Calculated properties

We ran r2SCAN+U on trigonal CrTiAsO6 (P-31c, #163) (temperature: 600 K) and found that its cubic anharmonic force as a percentage of the harmonic force at classical thermal displacements is 17, its four-phonon scattering as a percentage of all scattering of heat-carrying phonons is 6 and its percentage contribution of tunneling to thermal conductivity is 11.
We ran r2SCAN+D3(BJ)-ATM on tetragonal Cs2Na2OIBr (I4mm, #107) and found that its lowest zone-centre optic mode frequency (negative when imaginary) is 32.76 cm-1, its mean electronic dielectric constant ε∞ is 3.082, its long-wavelength index of refraction (isotropic average) is 1.756 and its birefringence (ne − no) is 0.096.
We ran r2SCAN with HSE06 band edges on a W3Co/a-HfSiO4 stack (remark: a learned potential made the glass; doubtful) and found that its barrier height ΦBp is 4.55 eV.
When Li_i in epsilon-MoO3 is calculated with r2SCAN+rVV10 with HSE06 band edges (remark: further charges may be stable), the luminescence band width at 300 K for capture of a hole by the defect with charge 0 is 0.57 eV.
We ran r2SCAN+rVV10 on amorphous Sb22Ge20Se43S15 (remark: a learned potential made the glass; this method failed its lab check; its conductivities tend to be low) and found that its thermal conductivity (Allen-Feldman, 600 K) is 0.164 W m⁻¹ K⁻¹.
When monoclinic LiBaAuS2 (P2/c, #13) is calculated with r2SCAN+rVV10, the cell volume per atom is 24.2 Å3/atom.
When monoclinic KEuSiS4 (P21, #4) is calculated with optB88-vdW, the net magnetic moment μ is 0.86 μB per atom.
We ran r2SCAN+rVV10, against HSE06's band edges on Co_Si in tetragonal Cd2SnSiAs4 (I-4, #82) and found that its donor ionization energy is 0.67 eV, its defect acceptor level above the valence band edge is 0.49 eV, its depth of the defect's deepest level from the nearer band edge is 0.42 eV, its defect luminescence band maximum is 0.42 eV and its classical barrier for nonradiative carrier capture is 0.58 eV.